Computed values

We ran r2SCAN + SOC on AlCr3VSe8 (space group R3m) and found that its magnetic anisotropy constant is 0.26 MJ/m³, its magnetic anisotropy energy is 0.11 meV per magnetic atom, its magnetic anisotropy field is 1.5 T, its magnetic hardness parameter is 1.36, its bound on the energy product is 34 kJ/m³ and its spin magnetisation is 0.42 T.
When Sr3ScCrO6 (space group R-3c) is calculated with r2SCAN + SOC, the magnetic anisotropy constant is -0.042 MJ/m³ and the magnetic anisotropy energy is -0.039 meV per magnetic atom.
When thallium manganese trichloride (space group Pnma, no. 62) is calculated with r2SCAN + SOC, the magnetic anisotropy constant is 0.052 MJ/m³ and the magnetic anisotropy energy is 0.040 meV per magnetic atom.
When MnZnF4 (space group C2/c, no. 15) is calculated with r2SCAN + SOC, the magnetic anisotropy constant is 0.10 MJ/m³ and the magnetic anisotropy energy is 0.045 meV per magnetic atom.